Calculated properties

[MACE-MPA-0 (machine-learned potential)] V8Re in I4/mmm: unit-cell volume = 244.0 Å³, number of formula units Z = 2
[r2SCAN+SOC] SrRu2GeP in I4mm, no. 107: unit-cell volume (Z = 2) = 184.6 Å³, volume per atom = 18.46 Å³
[PET-MAD-S 1.6 (machine-learned potential)] HgGaAlO4 in R3m, no. 160: unit-cell volume (hexagonal axes, Z = 3) = 238.4 Å³
[r2SCAN meta-GGA] Nb2Mn in I4/mmm, no. 139: unit-cell volume (Z = 2) = 93.54 Å³, volume per atom = 15.59 Å³
[DFT (PBEsol)] TaW2Mo in Immm, no. 71: unit-cell volume = 127.9 Å³, number of atoms in the cell = 8
[r2SCAN+rVV10] CsKAgBr4 in Cmcm: unit-cell volume (Z = 4) = 963.2 Å³, volume per atom = 34.40 Å³
[DFT (PBEsol)] ordered PbGe0.75Sn0.25 in Cmm2, no. 35: unit-cell volume = 527.9 Å³, number of atoms in the cell = 16
[r2SCAN meta-GGA] NaCuRe2O8 in C2/m: unit-cell volume = 364.6 Å³, number of formula units Z = 2
[DFT (PBE)] CdZnSnGeO6 in R3, no. 146: unit-cell volume (hexagonal axes) = 361.8 Å³, number of formula units Z = 3
[N12] NbSnSe2 in P-6m2, no. 187: unit-cell volume = 90.63 Å³, number of atoms in the cell = 4
[r2SCAN meta-GGA] FeCo3Ge in R3m: unit-cell volume (hexagonal axes) = 172.5 Å³, number of atoms in the cell = 15, volume per atom = 11.50 Å³
[DFT-LDA] zinc-blende beryllium selenide: unit-cell volume = 131.5 Å³, number of atoms in the cell = 8, volume per atom = 16.43 Å³
[DFT (PBEsol)] Ti6ZnBi2 in P-62m, no. 189: unit-cell volume (Z = 1) = 164.8 Å³
[LAK] half-Heusler MnNiSb in F-43m, no. 216: unit-cell volume = 216.1 Å³, number of atoms in the cell = 12
[r2SCAN meta-GGA] BaMnAgAs2 in I-4m2: unit-cell volume = 238.2 Å³, number of atoms in the cell = 10
[r2SCAN meta-GGA] LiAgAl2Te4 in I-4: unit-cell volume (Z = 2) = 486.2 Å³
[WC] lutetium scandium oxide (LuScO3) in P3m1, no. 156: unit-cell volume (5 atoms) = 58.59 Å³
[DFT (PBEsol)] AgLi5AlSn in R3m, no. 160: unit-cell volume (hexagonal axes, 24 atoms) = 402.4 Å³
[r2SCAN meta-GGA] sodium hydride (NaH) in P63/mmc, no. 194: unit-cell volume (4 atoms) = 55.84 Å³
[optPBE-vdW] LaAu2AlO4 in C2/m, no. 12: unit-cell volume = 246.6 Å³, number of formula units Z = 2
[BLYP] Tl3TaS4 in I-43m: unit-cell volume (Z = 2) = 532.0 Å³, volume per atom = 33.25 Å³
[r2SCAN meta-GGA] Pt5InSi in P4/mmm: unit-cell volume (Z = 1) = 111.2 Å³
[r2SCAN+rVV10] ScIr2Ga4 in R-3m: unit-cell volume (hexagonal axes) = 333.3 Å³, number of formula units Z = 3, volume per atom = 15.87 Å³
[r2SCANh] TeCl4 in C2/c: unit-cell volume = 2573 Å³, number of atoms in the cell = 80